Computed values

At the Boltzmann equation in PET-MAD, on a structure that the potential relaxed and DFT didn't level, Sc2LuLaO6 (Pmn21) (temperature: 300) shows a MLIP lattice thermal conductivity in the a direction at 300 K from the phonon BTE of 3.72 W/m-K, a lattice thermal conductivity along the b axis at 300 K from the Boltzmann transport equation with a machine-learning potential of 3.15 W/m-K and a lattice thermal conductivity along the c axis at 300 K (BTE, MLIP) of 4.83 W/m-K.